r²SCAN run on Mg₄Ba₄AsP₃O₂ in Amm2, -1.5% (010) biaxial strain finished: energy relative to the unstrained structure = 4.486 meV per atom, ⟨σ∥⟩ (tension positive) = -2.056 GPa
LDA run on HgAg₂SiS₂Se₂ in Fmm2 (remark: doubtful: it includes the strain energy of another functional's geometry) finished: formation energy per atom = -0.27 eV/atom